Calculated properties

r2SCAN+rVV10 predicts that the (102) surface plane of RbCOF3 [P2_1/c] has an E_surf of 0.21 J/m^2.

r²SCAN gives SnCa5S6 [C2/m] (temp. 300 K) a 3rd-order/2nd-order force ratio in percent for thermal displacements with classical statistics of 18 and a Γ_4ph as a percentage of Γ_total for heat-carrying phonons of 14.

r²SCAN predicts that TaW2N3 [P31m] has a unit-cell parameter a of 5.232 Å, a cell length c of 6.148 Å, a D_calc of 13.46 g/cm^3 and a ⟨dNN⟩ of 1.970 Å.

r²SCAN predicts that dilute B incorporated on the Si sublattice (BSi) in PdNi3Si4 [P2_1/m] has an E_sol at the solubility limit of 1.24 eV and a relaxation volume ΔV_rel of -6.9 Å³ per solute atom.

GFN1-xTB (tight binding) predicts that InGa2P2As [I-4m2] (remark: without LO-TO splitting) has a top zone-centre optical mode of 337 1/cm.

r2SCAN+rVV10 gives ZnBa3P3 [Cmce] a net magnetic moment μ of 0.08 μB per atom.

r²SCAN gives the (101) surface plane of Al2ZnHf [P4/mmm] a work function Φ of 4.06 eV.

PBEsol gives W8Ta2Ti [C2/m] an average volume per atom of 15.9 Å^3/atom.

PBEsol gives Hf incorporated on the Mn sublattice (HfMn) in Al4Co2Mn [R-3m] (sublattice concentration 1/6) an energy of substitution of 0.45 eV.

r2SCAN with HSE06's shift gives amorphous Al78Si22 oxynitride with 8% N (remark: a learned potential made the glass) a computed Tauc optical gap of 5.532 eV and a refractive index n at λ = 633 nm of 1.679.

r²SCAN predicts that Na2AgRuF8 [Cmmm] has a heat of formation of -2.22 eV/atom.

r²SCAN gives ScNaAs2O7 [C2] a D_calc of 3.81 g/cm^3.

r²SCAN gives Mg2HfO4 [C2/m] a highest polar LO phonon frequency of 744 1/cm.

r2SCAN+rVV10 predicts that non-crystalline ITZO (Zn:Sn:In = 42:37:21) (remark: a learned potential made the glass) has a 300 K min. thermal conductivity (Cahill-Pohl) of 0.94 W/m·K, a κ_min (Cahill-Pohl, high-T limit) of 1.1 W/m·K, a longitudinal elastic wave speed of 5.16 km/s and a shear wave velocity of 2.57 km/s.

r2SCAN+rVV10 gives C6H8AgBF4N4 [P-1] an electric field gradient Vzz at B of -0.193 ×10²¹ V/m², a quadrupole asymmetry parameter for boron of 0.79, a magnitude of the B quadrupole coupling constant of 0.190 MHz and a highest ν_NQR(B) of 0.104 MHz.

PBEsol predicts that GaTa4C2As [P-6m2] has a room-temperature resistivity of 17.9 μΩ cm.

r2SCAN+rVV10 predicts that AuAgBaTe2 [Cmme] (remark: elastically unstable) has a D_calc of 7.79 g/cm^3.

r2SCAN+U predicts that Li4Fe(P3O9)2·4H2O [P-1] has a D_calc of 2.41 g/cm^3 and an energy above the lowest-energy combination of other phases of 42 meV atom⁻¹.

r2SCAN+rVV10 gives C9H8N2O7S [P-1] an effective mass of electrons at an angle of 20° to the crystallographic b axis of 1.7 m₀, an electron effective mass me* at 17° from c of 3.7 m₀ and an effective electron mass at 4° to the a* axis of 7.3 m₀.

r²SCAN gives Au2Th3Si4 [C2/m] a Si 3p electron count per atom (filled states) of 2.9 and an occupied Si 3p band center relative to the Fermi level of -3.67 eV.

r2SCAN+rVV10 predicts that URb2O2Se2 [C2/m] has an E_above_hull of 0.0 meV atom⁻¹, a cohesion energy of 4.93 eV/atom, a D_calc of 5.40 g/cm^3 and a formation energy per atom including spin-orbit coupling of -2.270 eV/atom.

r²SCAN predicts that BiBaSbO6 [P-31c] has an elastic shear modulus of 37.0 GPa, an elastic modulus of 97.0 GPa, a Poisson's ratio (μ) of 0.31, a D_calc of 6.25 g/cm^3, a bulk modulus of elasticity of 78.0 GPa and a Ranganathan–Ostoja-Starzewski anisotropy index of 1.2.

r²SCAN predicts that Li2VO6P [Pna2_1] has a powder SHG coefficient of 2.32 pm/V, a maximum SHG coefficient d for parallel pump and harmonic polarizations of 3.72 pm/V and a Miller's delta of 0.202 pm/V.

HSE06 gives GaIF [P-1] a computed minimum direct energy gap of 3.38 eV, a computed energy gap including spin-orbit interaction of 2.89 eV and a computed SOC-corrected minimum direct gap of 3.29 eV.

r2SCAN+D3(BJ) gives SbAs3Se6 [P2_1/m] (-1.6% [100] uniaxial strain) an effective mass of electrons of 0.25 m₀.

r²SCAN gives Ga3PdRu2 [Cmmm] a heat of formation of -0.49 eV/atom.

PET-OMAD-S (machine-learned potential) gives Ti5Si [R32] (7.5 GPa) an average volume per atom of 14.8 Å^3/atom.

r²SCAN predicts that Zn2AuMgY4 [R-3m] has an optical reflectivity R at 450 nm of 52 %, an optical reflectivity R at 550 nm of 51 %, an optical reflectivity R at 633 nm of 49 % and an optical reflectivity R at 650 nm of 49 %.

HSE06 gives MnLa7Cl12 [R-3] a computed minimum direct energy gap of 0.53 eV.

r2SCAN shifted to the HSE06 gap gives NaGaSe2O8 [C2/m] a principal refractive index at 589 nm (axis close to the bc-plane normal) of 1.73, a refractive index for 589 nm light polarised parallel to the b-axis of 1.74 and a 589 nm refractive index for polarization 3° off the c-axis of 1.77.

r²SCAN predicts that the (001) surface of ZrNb2C2 [Immm] (ending in C over Nb and, on the other side, ending in Zr over C) has a surface energy γ̄ (mean of top and bottom surfaces) of 2.74 J/m^2 and a mean tensile surface stress averaged over in-plane directions of 0.1 N/m.

r2SCAN+rVV10 predicts that ordered Cs1.5K0.5ZnBr4 [P-3m1] has a DOS effective mass md* of the conduction band of 0.36 m₀, an effective density of states in the conduction band at 300 K of 5.5e+18 cm^-3, an energy offset of the second conduction band from the first of 0.87 eV, an effective mass (holes) of 7.3 m₀, a DOS effective mass m*_DOS (holes) of 7.4 m₀ and an effective density of states for holes at T = 300 K of 5e+20 cm^-3.